Computed values

crystal & space group & functional & remark & result \\
\hline
hexagonal Sc4GaAlN2 & #187 & GGA-PBEsol & - & unit cell volume (8 atoms) 124.9 Å³ \\
MgCu6Ga6 & Immm & r²SCAN & - & unit cell volume 365.6 Å³; number of atoms in the cell 26 \\
MgNiZn & Imma & r²SCAN & - & volume of the conventional unit cell (Z = 4) 169.7 Å³ \\
Sc2RuB2 & Cmmm & r²SCAN & - & cell volume (Z = 2) 127.1 Å³ \\
15R-ZnS & R3m & Stillinger-Weber (force field) & - & unit cell volume (hexagonal axes, 30 atoms) 592.2 Å³ \\
rhombohedral LaPdAs2 & #166 & r²SCAN & doubtful: it relaxed to a cell whose proportions differ from the given one's by over 8% & cell volume V (hexagonal axes) 259.5 Å³; number of atoms in the cell 12; volume per atom 21.63 Å³ \\
orthorhombic RbIrO3 & #63 & r²SCAN & - & volume of the conventional unit cell (20 atoms) 276.8 Å³ \\
orthorhombic MgZnO2 & #31 & GGA-PBE & - & cell volume 98.20 Å³; number of formula units Z 2; volume per atom 12.28 Å³ \\
tetragonal AuGaSe2 & #84 & GGA-PBEsol & - & cell volume 232.8 Å³; number of formula units Z 2 \\
monoclinic NiWO4 & - & HSE06 & - & unit-cell volume 128.3 Å³; number of formula units Z 2 \\
orthorhombic V2Fe3Zn2 & #65 & r²SCAN & - & cell volume V (14 atoms) 185.2 Å³ \\
orthorhombic MnSeO4 & #62 & rev-vdW-DF2 & not the ground state & unit cell volume (24 atoms) 321.7 Å³ \\
tetragonal HfPd12Ge3 & #123 & r²SCAN & - & volume of the conventional unit cell 240.8 Å³; number of formula units Z 1 \\
monoclinic Sr5MoN5 & #12 & r2SCAN+rVV10 & - & unit cell volume 979.0 Å³; number of atoms in the cell 44; volume per atom 22.25 Å³ \\
trigonal RbAgSiCl6 & #149 & PBEsol+D3(BJ) & - & volume of the unit cell (9 atoms) 243.4 Å³ \\
CdO & P63/mmc & r2SCAN+D4 & - & unit cell volume 71.50 Å³; number of atoms in the cell 4 \\
monoclinic Ge2Bi2STe4 & #8 & GGA-PBEsol & - & volume of the conventional unit cell (18 atoms) 546.6 Å³ \\
tetragonal VAl8 & #139 & SevenNet-0 (machine-learned potential) & - & unit cell volume 282.6 Å³; number of formula units Z 2 \\
Ag2AuSb4 & C2/m & GGA-PBEsol & - & unit cell volume (14 atoms) 338.4 Å³ \\
orthorhombic Sr2CoO3F & #20 & r²SCAN & - & cell volume (28 atoms) 384.4 Å³ \\
monoclinic Zn3In2Te6 & #5 & r2SCAN+rVV10 & - & unit cell volume 693.2 Å³; number of formula units Z 2 \\
orthorhombic YNiAl3 & #62 & r²SCAN & - & cell volume (20 atoms) 347.0 Å³ \\
orthorhombic GeSiO4 & #65 & GGA-PBEsol & - & unit cell volume 103.5 Å³; number of formula units Z 2; volume per atom 8.628 Å³ \\
orthorhombic In2BP2As & #44 & GGA-PBE & - & volume of the conventional unit cell 258.2 Å³; number of formula units Z 2; volume per atom 21.52 Å³ \\